Computed values

- Ra4PbO5 [I4]: r2SCAN electron mass (in the ab plane) 0.97 m_e, electron mass (along c) 0.54 m_e
- Pb2ZrTiO6 [Cm]: r2SCAN electron mass (along c) 1.2 m_e, electron mass (along b) 2.1 m_e, electron mass (along a) 2.4 m_e
- Cs2Sb2OF10 [P2/c]: r2SCAN electron mass (at 25° from the normal to the bc plane) 0.80 m_e, electron mass (along b) 0.95 m_e, electron mass (along [10−1]) 1.0 m_e
- FrTlO [C2/m]: r²SCAN+rVV10 electron mass (at 16° from c) 0.26 m_e, electron mass (along b) 0.38 m_e, electron mass (at 16° from the normal to the bc plane) 0.60 m_e
- C12H10N6 [P-1]: r²SCAN+rVV10 electron mass (at 24° from [01−1]) 0.90 m_e, electron mass (at 12° from [1−1−1]) 3.6 m_e
- Al2UO6 [C2/m]: r2SCAN electron mass (along b) 2.7 m_e, electron mass (at 19° from the normal to the bc plane) 45 m_e
- wurtzite CdO: r2SCAN electron mass (in the ab plane) 0.067 m_e, electron mass (along c) 0.11 m_e [observed: CdO (Fm-3m): electron mass = 0.3 m_e]
- Ba2(CN2)Br2 [C2/m]: r²SCAN+rVV10 electron mass (along b) 0.45 m_e, electron mass (at 25° from the normal to the ab plane) 0.53 m_e, electron mass (at 10° from [10−1]) 0.71 m_e
- UHICl [R3m]: r²SCAN+rVV10 electron mass (in the ab plane) 1.8 m_e, electron mass (along c) 43 m_e
- Ba(SCN)Cl [P21/m]: r2SCAN electron mass (at 10° from a) 0.99 m_e, electron mass (along b) 1.4 m_e, electron mass (at 10° from the normal to the ab plane) 2.9 m_e
- beta′-LiZr2(PO4)3: r2SCAN electron mass (at 9° from the normal to the ab plane) 9.2 m_e, electron mass (along b) 22 m_e, electron mass (at 9° from a) 40 m_e
- KNa2BiBr6 [R3]: r²SCAN+rVV10 electron mass (in the ab plane) 1.9 m_e, electron mass (along c) 6.3 m_e
- CsAgCoCl4 [P21/m]: r²SCAN+U+rVV10 electron mass (at 20° from the normal to the ab plane) 5.1 m_e, electron mass (along b) 9.7 m_e, electron mass (at 20° from a) 40 m_e
- MgV6O5F19 [P1]: r²SCAN+U+rVV10 electron mass (at 2° from b) 12 m_e
- Cs3La3PuO8 [R-3m]: r2SCAN electron mass (in the ab plane) 8.8 m_e, electron mass (along c) 9.1 m_e
- CuIn2S4 [Imma]: r2SCAN electron mass (along b) 0.77 m_e, electron mass (along a) 1.4 m_e, electron mass (along c) 5.7 m_e